Computed values

Crystal; Space group; System; Theory; Result
CoMn4Hf5; P4/mmm, tetragonal; -; r²SCAN; "distance to the convex hull 109 meV per atom; energy of cohesion 5.03 eV atom⁻¹; total DOS at the Fermi energy 0.79 per eV per atom; bare electronic specific heat coefficient γ 18.5 mJ/(mol K²); ρ_calc 11.72 g cm⁻³; formation energy per atom including spin-orbit coupling -0.099 eV atom⁻¹"
TaHfCAs; P6_3mc, hexagonal; -; r²SCAN; "distance to the convex hull 0.0 meV per atom; energy of cohesion 7.13 eV atom⁻¹; total DOS at the Fermi energy 0.16 per eV per atom; bare electronic specific heat coefficient γ 1.48 mJ/(mol K²); ρ_calc 12.46 g cm⁻³; formation energy per atom including spin-orbit coupling -0.926 eV atom⁻¹"
BiTeI; P3m1; -; r2SCAN+rVV10; "heat capacity at 50 K and constant volume 48.6 J/(mol K); heat capacity at 100 K and constant volume 66.0 J/(mol K); heat capacity at 200 K and constant volume 72.3 J/(mol K); heat capacity at 298 K and constant volume 73.8 J/(mol K); heat capacity at 600 K and constant volume 74.7 J/(mol K); heat capacity at 1000 K and constant volume 74.7 J/(mol K)"
Pd6TiSr; P4/mmm, tetragonal; -; r²SCAN; "distance to the convex hull 78 meV per atom; energy of cohesion 4.41 eV atom⁻¹; total DOS at the Fermi energy 0.43 per eV per atom; bare electronic specific heat coefficient γ 8.16 mJ/(mol K²); ρ_calc 9.65 g cm⁻³"
In4Pd2YLa; Amm2, orthorhombic; -; r²SCAN; "distance to the convex hull 15 meV per atom; energy of cohesion 3.99 eV atom⁻¹; total DOS at the Fermi energy 0.58 per eV per atom; bare electronic specific heat coefficient γ 10.96 mJ/(mol K²); ρ_calc 8.14 g cm⁻³"
BaMgGe; P4/nmm; -; r²SCAN; "50 K vibrational entropy 16.5 J/(mol K); 100 K vibrational entropy 45.6 J/(mol K); 200 K vibrational entropy 88.5 J/(mol K); 298 K vibrational entropy 116.4 J/(mol K); 600 K vibrational entropy 167.7 J/(mol K); 1000 K vibrational entropy 205.5 J/(mol K)"
double perovskite PtNiLa2O6; -; -; r2SCAN+U; "50 K vibrational entropy 17 J/(mol K); 100 K vibrational entropy 60 J/(mol K); 200 K vibrational entropy 150 J/(mol K); 298 K vibrational entropy 224 J/(mol K); 600 K vibrational entropy 379 J/(mol K); 1000 K vibrational entropy 501 J/(mol K)"
MoPO5; C2/c, monoclinic; at p = 8 GPa; PBEsol+DMFT; Sommerfeld coefficient γ 25.746 mJ/(mol K²)
Al2ZnPt2PdZr3; Amm2, orthorhombic; -; r²SCAN; "distance to the convex hull 0.0 meV per atom; energy of cohesion 5.55 eV atom⁻¹; total DOS at the Fermi energy 0.51 per eV per atom; bare electronic specific heat coefficient γ 10.80 mJ/(mol K²); ρ_calc 9.34 g cm⁻³; formation energy per atom including spin-orbit coupling -0.973 eV atom⁻¹"
Ni5Zn2AlB2; P4/mbm; -; r²SCAN; "distance to the convex hull 72 meV per atom; energy of cohesion 4.51 eV atom⁻¹; total DOS at the Fermi energy 0.47 per eV per atom; bare electronic specific heat coefficient γ 11.0 mJ/(mol K²); ρ_calc 7.54 g cm⁻³"
MgHfO3; R3c; -; r²SCAN; "50 K vibrational entropy 4.5 J/(mol K); 100 K vibrational entropy 18.5 J/(mol K); 200 K vibrational entropy 55.0 J/(mol K); 298 K vibrational entropy 88.5 J/(mol K); 600 K vibrational entropy 163.0 J/(mol K); 1000 K vibrational entropy 224.0 J/(mol K)"
Ce2YNi2Si2; R-3m; -; r²SCAN; "distance to the convex hull 29 meV per atom; energy of cohesion 5.08 eV atom⁻¹; total DOS at the Fermi energy 0.72 per eV per atom; bare electronic specific heat coefficient γ 11.90 mJ/(mol K²); ρ_calc 6.90 g cm⁻³"